Compound  Symmetry  System  Functional  Electron work function [eV]
Nd5Ga3  I4/mcm  (001) surface, ending in half a plane of Ga over 2 Nd  r²SCAN  3.52
(100) C15 CaPt2 surface  -  top layer a half-occupied layer of Ca, then 2 Pt  r²SCAN  3.49
La2NiAl4Ge2  I4/mmm  (101) surface, ending in Al over Ge  r²SCAN  3.49
Fe2Co3Ga  P-3m1  (10-14) surface  r²SCAN  4.75